Within r²SCAN, the Mg-Ir-Cu compound Mg4IrCu2 [R-3m] is found to have a unit cell volume (hexagonal axes, Z = 3) of 353.2 Å³ and a volume per atom of 16.82 Å³.

Within r²SCAN, NaCl-type neodymium mononitride is found to have a unit cell volume (8 atoms) of 137.1 Å³.